crystal  symmetry  theory  result
InZr2C MAX phase  -  HSE06  cell volume V (8 atoms) 145.9 Å³
Si2CGe  P3m1  PBEsol  cell volume V 120.5 Å³; number of formula units Z 2; volume per atom 15.07 Å³
IrPd5As  P4/mmm  PBEsol  cell volume V 106.5 Å³; number of atoms in the cell 7
triclinic Gd2B4O9  P-1  r²SCAN  cell volume V 283.5 Å³; number of atoms in the cell 30
tetragonal InAgZr2  P4/mmm  r²SCAN  cell volume V 83.18 Å³; number of atoms in the cell 4; volume per atom 20.80 Å³
monoclinic Nb4NiC2S4  P2/m  r²SCAN  cell volume V (Z = 1) 161.8 Å³
orthorhombic InNa3Cs2O4  Ibam  r²SCAN  cell volume V (40 atoms) 786.8 Å³; volume per atom 19.67 Å³
trigonal In2PN  P3m1  BEEF-vdW  cell volume V (12 atoms) 254.6 Å³